| crystal | space group | case | functional | remark | result |
|---|---|---|---|---|---|
| CuAgCdSnS4 | I-4 | - | hybrid DFT (HSE06) | - | calculated band gap 1.19 eV |
| RbIn(SeO3)2 | Pnma | - | DFT (r2SCAN) | - | phonon free energy at 50 K 61 meV/atom; phonon free energy at 100 K 57 meV/atom; phonon free energy at 200 K 43 meV/atom; phonon free energy at 298 K 21 meV/atom; phonon free energy at 600 K -85 meV/atom; phonon free energy at 1000 K -280 meV/atom |
| Lu3 O6 Sc1 | R-3, #148 | substitutional Zr on the Sc site, site 3b at 0 0 0.5 | r²SCAN with HSE06 band edges | further charges may be stable | zero-phonon line energy E_ZPL for capture of a hole by the defect with charge 0 5.14 eV; Franck-Condon shift d_FC for capture of a hole by a center of charge 0 1.40 eV; mean energy of the phonons coupled to hole capture by a centre of charge 0 51 meV; lower bound on the Huang–Rhys factor S for hole capture in charge state 0 27.3; peak photon energy emitted if hole capture by the 0 charge state is radiative 3.74 eV |
| (10-11)-oriented Ir3 Mg1 Si7 surface | R-3c, #167 | terminated by a half-occupied layer of IrSi over Si, Si, IrSi and Mg | DFT (r2SCAN) | - | work function 4.57 eV |
| Be8 Co1 Ga1 | R3m, #160 | - | DFT (PBEsol) | - | theoretical density 3.88 g cm⁻³; E_hull (compound itself excluded from the hull) 80 meV/atom; density of states at the Fermi level 0.19 per eV per atom |
| Te4 Y1 Zr1 | P2/m, #10 | - | r²SCAN+rVV10 | - | lightness (L*) 69; CIELAB a* -2; b* (CIELAB color) 10; C* (CIELAB color) 11 |
| ordered In0.875Ga0.125P | F-43m, #216 | Ga-site vacancy, in the growth that favours it most | r²SCAN+rVV10 with HSE06 band edges | further charges may be stable | formation energy (E_F = E_g/2) 2.30 eV |
| Nb1 O12 P4 | C2/c, #15 | - | r²SCAN shifted to the HSE06 gap | - | long-wavelength refractive index 1.66; ion-clamped dielectric constant 2.76; index of refraction at 589 nm 1.69; long-wavelength birefringence 0.070; birefringence (λ = 589 nm) 0.088; direct absorption onset at α = 1 μm⁻¹ 2.44 eV |
| Mn1 Rh5 | Cmmm, #65 | - | DFT (r2SCAN) | - | modulus of rigidity 132 GPa; E 332 GPa; Poisson ratio (ν) 0.26; theoretical density 11.5 g cm⁻³; K 230 GPa; universal anisotropic index 0.39 |
| CaPd(CO3)2 | R-3 | - | DFT (r2SCAN) | - | DOS effective mass m_d* of the conduction band 25 m_e; conduction band effective density of states N_c at 300 K 3.1e+21 per cm³; splitting between the lowest CB and the next like-spin CB 0.00 eV; m_h 6.3 m_e; density-of-states mass m_d* for holes 12 m_e; N_V (300 K) 1.1e+21 per cm³ |
| As1 P1 Si1 Zn1 | I2_12_12_1, #24 | holes | r²SCAN + SOC | - | Seebeck coefficient (1e+18 cm⁻³ doping, 300 K) 448 uV/K; Seebeck coefficient (1e+19 cm⁻³ doping, 300 K) 268 uV/K; Seebeck coefficient (1e+20 cm⁻³ doping, 300 K) 133 uV/K; Seebeck coefficient (1e+21 cm⁻³ doping, 300 K) 50 uV/K |
| HfSiO4 | I41/amd | N on O's site next to Y on Hf's site | PBE0 | N_O–Y_Hf(+4) may not be converged; the host may rearrange around N_O–Y_Hf(+1); the host may rearrange around N_O–Y_Hf(+4) | transition level ε(4+/1+) measured from the VBM 1.62 eV |